Calculations on Zn$_{3}$InAlN$_{4}$ in Pc, monoclinic with DFT (r2SCAN) yield a cell volume V (Z = 8) of 876.2 Å³.

Calculations on gamma-GaSe in R3m with PET-OMat-S+D3(BJ) (machine-learned potential) yield a unit cell volume (hexagonal axes) of 293.7 Å³ and a number of atoms in the cell of 12.

Calculations on ordered Cd$_{0.8}$Hg$_{0.2}$Se$_{0.2}$Te$_{0.8}$ in R3m, rhombohedral with hybrid DFT (HSE06) yield a cell volume (hexagonal axes) of 1021 Å³ and a number of atoms in the cell of 30.

With DFT (PBEsol), we obtain for PbF$_{2}$ in Fm-3m, cubic a volume of the unit cell (Z = 4) of 204.6 Å³ and a volume per atom of 17.05 Å³.

Calculations on Sr$_{5}$Zn$_{2}$Sn$_{5}$ in C2/m, monoclinic with DFT (r2SCAN) yield a conventional cell volume (Z = 2) of 763.7 Å³.

Calculations on In2AlGaN3As in Cm with PET-OMat-S (machine-learned potential) yield a unit cell volume of 260.8 Å³ and a number of atoms in the cell of 16.

Calculations on Ni$_{2}$GeSi in P2$_{1}$/m, monoclinic with MACE-MPA-0 (machine-learned potential) yield a unit cell volume of 103.1 Å³ and a number of formula units Z of 2.

Calculations on B1 InAs with optB88-vdW yield a volume of the unit cell of 191.5 Å³, a number of formula units Z of 4 and a volume per atom of 23.94 Å³.

With DFT (PBE), we obtain for In$_{2}$NP in P3m1, trigonal a unit cell volume (Z = 1) of 83.95 Å³.

Calculations on Ti$_{3}$AlIr$_{4}$Co$_{16}$ in P-43m, cubic with DFT (r2SCAN) (remark: doubtful) yield a cell volume (Z = 1) of 290.3 Å³.

With PET-OMat-S (machine-learned potential), we obtain for Mo$_{2}$Sb$_{3}$ in R-3c, rhombohedral a cell volume V (hexagonal axes, Z = 6) of 690.7 Å³.

Calculations on CSe2 in Cmce with rVV10 yield a volume of the unit cell of 333.4 Å³ and a number of atoms in the cell of 12.

Calculations on K$_{2}$Al$_{2}$Sb$_{2}$O$_{7}$ in P-3m1, trigonal with hybrid DFT (HSE06) yield a unit cell volume of 226.6 Å³, a number of formula units Z of 1 and a volume per atom of 17.43 Å³.

Calculations on V$_{2}$PtC in P6$_{3}$/mmc, hexagonal with DFT (r2SCAN) yield a unit cell volume (8 atoms) of 93.68 Å³.

With DFT (r2SCAN), we obtain for Ca$_{2}$Pt in Fm-3m, cubic a volume of the unit cell of 335.1 Å³ and a number of formula units Z of 4.

Calculations on V$_{7}$Ru in Im-3m, cubic with DFT (r2SCAN) yield a unit-cell volume (16 atoms) of 211.6 Å³ and a volume per atom of 13.22 Å³.